Calculations on α-FeMoO4 (space group C2/m) with r²SCAN+U shifted to the HSE06 gap yield a calculated E_onset − E_g of 0.15 eV, a direct absorption edge (α = 10 μm⁻¹) of 2.23 eV, an α at 589 nm (direct transitions only) of 1.3 per μm and a theoretical maximum power conversion efficiency of a 0.5 μm thick solar cell from direct absorption of 20.2 %.
Calculations on orthorhombic Rb₇NbAs₄ (space group Pmn2₁, orthorhombic) with r²SCAN+rVV10 shifted to the HSE06 gap yield a calculated E_onset − E_g of 0.21 eV, a direct absorption edge (α = 10 μm⁻¹) of 1.95 eV, an α at 589 nm (direct transitions only) of 11 per μm and a theoretical maximum power conversion efficiency of a 0.5 μm thick solar cell from direct absorption of 24.1 %.